DFT results

ordered Ga0.5Al0.5N (space group Pmc21), under biaxial strain of -1% in the (001) plane
functional: MACE-MPA-0 (machine-learned potential)
energy relative to the unstrained cell: 2.952 meV/atom
mean in-plane stress, positive in tension: -4.316 GPa

Tl2Cd2(SO4)3 (space group P213)
functional: DFT-r2SCAN
energy above hull: 0.0 meV/atom
cohesive energy: 4.08 eV/atom
density: 5.43 g/cm³
formation energy with spin-orbit coupling: -1.462 eV/atom

SrAg5 (space group P6/mmm)
functional: DFT-r2SCAN
phonon-limited resistivity at 300 K: 7.8 μΩ cm

La2Au3Cu (space group Pmm2), neutral Cu on the Au site (Cu_Au) (next to 3 Au), 24-atom cell, chemical potentials of the pure elements
functional: DFT-HSE06
remark: doubtful: it includes the strain energy of another functional's geometry
formation energy: 0.75 eV